At the r²SCAN+rVV10 level, rhombohedral In3YTe4 (space group R-3m) shows a DOS at the Fermi level (SOC included) of 0.21 per eV per atom.

According to r2SCAN meta-GGA, hexagonal Sn2Pt3Sr (space group P6/mmm) has a DOS at the Fermi level (SOC included) of 0.76 per eV per atom.

At the r2SCAN meta-GGA level, orthorhombic Pt5Rh6Fe (space group Immm) shows a DOS at the Fermi level (SOC included) of 1.20 per eV per atom and an E_coh with spin-orbit coupling of 5.24 eV atom⁻¹.

At the r2SCAN meta-GGA level, cubic SnPdAu2 (space group F-43m) shows a DOS at the Fermi level (SOC included) of 0.41 per eV per atom.